DFT results

At the r2SCAN level, SnGeO4 (space group Cmmm) (at 600 K) shows a phonon thermal conductivity along the a axis of 15 W/(m·K), a κL along b of 12 W/(m·K) and a lattice part of the thermal conductivity along c of 17 W/(m·K). According to r2SCAN with HSE06 band edges, N_O in Sr3O5C (space group I4/mcm, tetragonal) (16l Wyckoff site, x = 0.12, y = 0.62, z = 0.33) has a number of unpaired electrons per defect of charge +2 of 1, a number of unpaired electrons per defect of charge +1 of 0.00, a number of unpaired electrons per defect of charge 0 of 1 and a number of unpaired electrons per defect of charge -1 of 0.00. Experimentally, undoped TiFe2O5 (pseudobrookite, Cmcm) has a band gap of 2.3 eV (single crystal, approximate value). At the PBE0-1/3 level, Ta_Ti in TiFe2O5 (space group C2/c, monoclinic) (1 out of 4) shows a computed largest gap near EF of 3.275 eV, a computed occupied-unoccupied gap of 1.865 eV, a total magnetic moment per cell of 1 μB and a largest atomic spin magnetic moment of 4.138 μB. According to r2SCAN+rVV10, V_In⁰ in In8As7P (space group F-43m, cubic) (lattice site 16e, (x, y, z) = (0.13, 0.13, 0.13), at the In-rich chemical potential) has a formation energy of the unrelaxed defect of 4.31 eV.